With DFT (r2SCAN), we obtain for GaSn3 (Cmcm, #63) an enthalpy of formation of 0.20 eV/atom.

Calculations on MnRuBi4 (P2/m, #10) with DFT-PBEsol (remark: not the ground state) yield an enthalpy of formation of 0.18 eV/atom.

Calculations on NiPd3Si4 (P21/m) with DFT (r2SCAN) yield an enthalpy of formation of -0.48 eV/atom.

With DFT (r2SCAN), we obtain for CuTiNbO5 (P21) an enthalpy of formation of -2.57 eV/atom.

With DFT-PBEsol, we obtain for Sc3FeSn (Pm-3m, #221) an enthalpy of formation of -0.22 eV/atom.

Calculations on CsSb (cesium monoantimonide) (P2_12_12_1, #19) with r2SCAN+rVV10 yield an enthalpy of formation of -0.62 eV/atom.

With MACE-MPA-0 (machine-learned potential), we obtain for NiPd3Au3In2 (Cm, #8) an enthalpy of formation of -0.27 eV/atom.

With DFT (r2SCAN), we obtain for Pb2VO2(SeO3)2Cl (P2_1, #4) an enthalpy of formation of -1.47 eV/atom.

With hybrid DFT (HSE06), we obtain for CrMn2Al5 (I4/mmm) (remark: doubtful) an enthalpy of formation of -0.13 eV/atom.

Calculations on ordered Mg0.5Zn0.5O (P-4m2, #115) with DFT (r2SCAN) yield an enthalpy of formation of -2.24 eV/atom.

Calculations on HgSbAs (P3m1) with optB86b-vdW yield an enthalpy of formation of 0.05 eV/atom.

Calculations on K6AgBr5 (C2/m) with r2SCAN+rVV10 yield an enthalpy of formation of -1.59 eV/atom.

With LAK, we obtain for Ca2CuAuO4 (P4/mmm, #123) (remark: doubtful: it includes the strain energy of another functional's geometry) an enthalpy of formation of -1.85 eV/atom.

With DFT (r2SCAN), we obtain for Hf2NiIr5 (Pbam, #55) an enthalpy of formation of -0.78 eV/atom.

With DFT (r2SCAN), we obtain for Cu2MnInSe4 (I-42m) an enthalpy of formation of -0.56 eV/atom.

With DFT (r2SCAN), we obtain for Zr2CoZn (Amm2, #38) an enthalpy of formation of -0.22 eV/atom.

With PET-OMAD-S (machine-learned potential), we obtain for CdGeN2 (cadmium germanium nitride) (I-42d, #122) an enthalpy of formation of -0.10 eV/atom.

Calculations on Na4Ga3Ge3O12I (P-43n, #218) with DFT (r2SCAN) yield an enthalpy of formation of -1.96 eV/atom.

With r2SCAN+rVV10, we obtain for C4H4Br4O4Pb3 (Pbcn, #60) an enthalpy of formation of -0.89 eV/atom.

Calculations on CsN2H5S2O6 (P2_12_12_1, #19) with r2SCAN+rVV10 yield an enthalpy of formation of -1.13 eV/atom.

With r2SCAN+rVV10, we obtain for Ba2NiSb2 (C2/m, #12) an enthalpy of formation of -0.90 eV/atom.

With DFT (r2SCAN), we obtain for YBiO3 (R3c, #161) an enthalpy of formation of -2.53 eV/atom.

With r2SCAN+U, we obtain for Na2NiSiO4 (Pc, #7) an enthalpy of formation of -2.21 eV/atom.

Calculations on Y2PtO5 (C2/m, #12) with DFT (r2SCAN) yield an enthalpy of formation of -2.67 eV/atom.